DFT results

## Cr2Ba3O8 (space group C2, monoclinic)
r2SCAN+U results
cell volume (26 atoms): 407.9 Å³
volume per atom: 15.69 Å³

## In2AgSc3 (space group P4/mmm, tetragonal)
PET-MAD-S 1.6 (machine-learned potential) results
unit cell volume: 129.5 Å³
number of formula units Z: 1
volume per atom: 21.58 Å³